{"formula": "FeCo7", "sg": "No. 69", "xc": "PBE", "net magnetic moment [μB per formula unit]": 14.08}
{"formula": "Y3NiSn3", "sg": "No. 12", "xc": "r²SCAN", "net magnetic moment [μB per formula unit]": 0.00}
{"formula": "RbCd2Sb2", "sg": "No. 164", "xc": "r²SCAN+rVV10", "net magnetic moment [μB per formula unit]": 0.00}
{"formula": "Pt5ZnAs", "sg": "No. 123", "xc": "r²SCAN", "net magnetic moment [μB per formula unit]": 0.00}
{"formula": "L12 Ni3Fe", "sg": "Pm-3m", "xc": "MS2", "net magnetic moment [μB per formula unit]": 5.30}
{"formula": "Co2Cu4AgMg", "sg": "No. 25", "xc": "PBEsol", "remark": "another spin order may be lower", "net magnetic moment [μB per formula unit]": 2.64}
{"formula": "SrNbN2", "sg": "No. 129", "xc": "r²SCAN", "net magnetic moment [μB per formula unit]": 0.00}
{"formula": "NpRh3", "sg": "Pm-3m", "xc": "r²SCAN", "net magnetic moment [μB per formula unit]": 0.00}
{"formula": "RbScO2", "sg": "No. 194", "xc": "HSE06", "net magnetic moment [μB per formula unit]": 0.00}
{"formula": "LaTiGe3", "sg": "No. 194", "xc": "r²SCAN", "net magnetic moment [μB per formula unit]": 0.00}
{"formula": "BaTaO2N", "sg": "No. 46", "xc": "r²SCAN", "net magnetic moment [μB per formula unit]": 0.00}
{"formula": "HgFeF4", "sg": "I4/mcm", "xc": "r²SCAN", "net magnetic moment [μB per formula unit]": 0.00}
{"formula": "Rh3F4", "sg": "No. 147", "xc": "r²SCAN", "remark": "the magnetic order is undecided", "net magnetic moment [μB per formula unit]": 0.6}
{"formula": "Ba8IrF2", "sg": "No. 12", "xc": "r²SCAN+rVV10", "net magnetic moment [μB per formula unit]": 1.4}
{"formula": "UW4C4", "sg": "No. 83", "xc": "r²SCAN", "net magnetic moment [μB per formula unit]": 0.07}
{"formula": "RbCaTiCl6", "sg": "No. 15", "xc": "r²SCAN+U+rVV10", "net magnetic moment [μB per formula unit]": 1.00}